compound; space group; system; theory; remark; result
TaNbWSi6; No. 42; -; v2-sregTM; -; electronic density of states near the Fermi level (within about 0.2 eV) 0.257 states/eV per atom
SrAgZn2Sn; No. 44; -; N12; -; electronic density of states near the Fermi level (within about 0.2 eV) 0.452 states/eV per atom
FeBi2; No. 58; -; PBEsol; doubtful: it relaxed to a cell whose proportions differ from the given one's by over 8%; "electronic density of states near the Fermi level (within about 0.2 eV) 0.815 states/eV per atom; spin polarization ratio near the Fermi energy -55.02 %; G_Hill 45.45 GPa; aggregate Young's modulus Y (VRH) 113.8 GPa; maximum site-projected spin moment 1.322 Bohr magnetons; ν_VRH 0.251"
TaHf2S2Se4; No. 8; -; LDA; -; electronic density of states near the Fermi level (within about 0.2 eV) 0.358 states/eV per atom
Ag2F3; P4/mmm; -; SCAN; -; electronic density of states near the Fermi level (within about 0.2 eV) 0.401 states/eV per atom
Ti2InAl; No. 123; -1.6% biaxial strain in the (100) plane; PBEsol; -; "electronic density of states near the Fermi level (within about 0.2 eV) 0.848 states/eV per atom; mean carrier speed at the Fermi energy 3.005 10⁵ m/s; energy relative to the unstrained structure 6.452 meV atom⁻¹; mean biaxial stress (tension positive) -3.674 GPa"
InC12; -; nanosheet; r2SCAN; -; electronic density of states near the Fermi level (within about 0.2 eV) 0.132 states/eV per atom
YNi2P2; P-3m1; -; HSE06; -; electronic density of states near the Fermi level (within about 0.2 eV) 0.486 states/eV per atom